DFT results

* Mg6SnO8 (space group Fm-3m), Mg_Sn defect: HSE06 (remark: further charges may be stable; The perfect crystal gains by a distortion that a defect or a carrier set off in another calculation, so it is probably unstable at 0 K, and these numbers are for the undistorted form) ε(−/2−) − Ev 1.68 eV, Ec − ε(−/2−) 3.90 eV
* AuZn13 (space group C2/m): r2SCAN plasma energy 6.15 eV, √⟨v_F²⟩ 10.2 ×10⁵ m/s, product of electrical resistivity ρ and carrier mean free path λ 14.5 ×10⁻¹⁶ Ω m², lowest Drude plasma frequency 5.52 eV, highest plasma frequency ωp in any direction 7.14 eV, best-axis ρλ 11.3 ×10⁻¹⁶ Ω m²
* ZnPtF6 (space group R-3, #148), Dy atom occupying a Pt lattice site: r2SCAN with HSE06 band edges (remark: further charges may be stable) luminescence band width at 300 K for capture of an electron by the defect with charge 0 0.59 eV
* InAlIrO6 (space group P-31c): r2SCAN electric field gradient Vzz at In -1.82 ×10²¹ V/m², quadrupole asymmetry parameter for indium 0.43, magnitude of CQ(In) 34.0 MHz, highest NQR transition frequency for In 5.58 MHz, electric field gradient Vzz at Al 0.37 ×10²¹ V/m², quadrupole asymmetry parameter for aluminum 0.11
* α-quartz SiO2 (space group P3221), S on O's site next to Zr on Si's site: HSE06 pairing energy for Fermi energy at mid-gap (energy released on pairing) 0.14 eV, pairing energy for neutral defects (energy released on pairing) 0.14 eV
* CdSnSbAs (space group I2_12_12_1): r2SCAN+rVV10 wavelength of the reflectance dip 550 nm, dip reflectivity R_dip 36 %
* Mg2ZnN2 (space group C2/m), 600 K: r2SCAN lattice thermal conductivity 4.3 W/(m K), kL (no isotope scattering) 4.3 W/(m K), lattice thermal conductivity including grain-boundary scattering (100 nm grains) 3.0 W/(m K), phonon thermal diffusivity 1.5 mm²/s, constant-volume heat capacity 2.90 MJ/(m³ K), heat-capacity-weighted phonon–phonon linewidth in per cent of frequency 5.3
* LaMnOSe2 (space group C2/m): r2SCAN electric field gradient Vzz at La 9.61 ×10²¹ V/m², quadrupole asymmetry parameter for lanthanum 0.17, magnitude of CQ(La) 47.9 MHz, highest NQR transition frequency for La 10.2 MHz, electric field gradient Vzz at O 4.13 ×10²¹ V/m², quadrupole asymmetry parameter for oxygen 0.12
* tantalum(V) oxide (space group Cm), Mo_Ta defect, 2a site at (0.48, 0, 0.45): r2SCAN with HSE06 band edges (remark: further charges may be stable) ε(+/0) − Ev 3.06 eV, Ec − ε(+/0) 1.58 eV, ε(0/2−) − Ev 3.53 eV, Ec − ε(0/2−) 1.10 eV, ε(2−/3−) − Ev 4.06 eV, Ec − ε(2−/3−) 0.58 eV
* amorphous Ta54Ti36Si10 oxide: r2SCAN+rVV10 (remark: a learned potential made the glass; this method failed its lab check; its conductivities tend to be low) diffuson thermal conductivity (Allen-Feldman) at 300 K 0.776 W/(m K), heat diffusivity at 300 K 0.337 mm²/s
* ZnBe2Se3 (space group Cc), Vac_Be defect, 4a site at (0.0, 0.25, 0.5): HSE06 ε(−/2−) − Ev 1.03 eV, Ec − ε(−/2−) 2.50 eV
* CeAgNSe (space group P4/nmm): r2SCAN shifted to the HSE06 gap calculated absorption edge offset above Eg 0.07 eV, absorption threshold for vertical transitions at α = 10 μm⁻¹ 2.04 eV, absorption coefficient at 589 nm from direct transitions 12 per μm, ideal solar cell efficiency for a 0.5 μm thick absorber with direct absorption only 28.3 %
* zinc-blende boron nitride, Si_B-Mg_B complex: HSE06 total magnetic moment in charge state +1 1 μB, total magnetic moment in charge state 0 0 μB
* FeRhIrZn (space group F-43m): r2SCAN net magnetic moment μ 1.07 μB per atom
* YAP (yttrium orthoaluminate), (0 0 1) slab, 7.7-Å-thick slab: HSE06 calculated bandgap energy 4.97 eV
* Sc4SnN2S (space group P-6m2): r2SCAN electric field gradient Vzz at Sn -33.3 ×10²¹ V/m², quadrupole asymmetry parameter for tin 0.00, electric field gradient Vzz at N 0.14 ×10²¹ V/m², quadrupole asymmetry parameter for nitrogen 0.00, magnitude of CQ(N) 0.071 MHz, highest NQR transition frequency for N 0.053 MHz
* KMgPCl6 (space group P312), +2.4% (10-10) biaxial strain: PBEsol lowest Γ-point phonon frequency excluding acoustic modes (imaginary reported as negative) 53.99 cm⁻¹, relative permittivity εr (electronic contribution, averaged over directions) 3.192, orientationally averaged refractive index in the long-wavelength limit 1.787
* RaSe2 (space group C2/c): r2SCAN+rVV10 Se 4p electron count per atom (filled states) 4.8, occupied Se 4p band centre relative to the VBM -1.93 eV
* C24H16Cl2CuN2O4 (space group P-1): r2SCAN+rVV10 shifted to the HSE06 gap refractive index at 589 nm in a direction 40° from the a axis 1.69, real part of the refractive index at 589 nm with the electric field 10° off the b axis 1.79, 589 nm refractive index for polarization 47° off the c-axis 1.99
* CePaN2 (space group R-3m): r2SCAN mean Bader effective charge QB of Ce 1.43 e, mean Bader effective charge QB of Pa 2.13 e, mean Bader effective charge QB of N -1.78 e
* B8P4Br6 (space group P-1): r2SCAN+rVV10 density of states effective mass for electrons 4.7 m₀, effective DOS Nc (T = 300 K) 2.5e+20 cm^-3, energy of the next conduction band above the lowest one 0.23 eV, effective mass (holes) 1.2 m₀, hole DOS effective mass 1.5 m₀, effective density of states for holes at T = 300 K 4.5e+19 cm^-3
* FrTl4Br5 (space group Immm): r2SCAN+rVV10 dNN(Tl–Br) 3.25 angstrom, dNN(Fr–Br) 3.40 angstrom
* Rb2TlScBr6 (space group R-3): r2SCAN+rVV10 energy separation ΔE to the next valence band 0.48 eV
* ordered Sr2Al2.5Ga0.5 (space group Amm2): SevenNet-0 (machine-learned potential) E_form -0.26 eV atom⁻¹